First-principles data

Within r²SCAN, BC8 elemental silicon (T = 300 K) (remark: metallic, and in good metals electrons carry most of the heat; the lattice part leaves out scattering by electrons, so may be too high) is found to have a lattice thermal conductivity κ_l in the absence of isotopic disorder of 37 W m-1 K-1, a C_V per unit volume of 1.84 MJ/(m³ K), a heat-capacity-weighted anharmonic phonon linewidth as a percentage of frequency of 0.42 and a third-order anharmonic force in classically sampled thermal configurations as a percent of the harmonic force of 17.

Within r2SCAN+U, LaMn3Ga4O12 (Im-3) (T = 600 K) is found to have a lattice thermal conductivity κ_l in the absence of isotopic disorder of 5.2 W m-1 K-1, a κ_lat (grain size 100 nm) of 3.5 W m-1 K-1, a phonon thermal diffusivity D_ph of 1.3 mm²/s, a C_V per unit volume of 3.76 MJ/(m³ K) and a heat-capacity-weighted anharmonic phonon linewidth as a percentage of frequency of 4.0.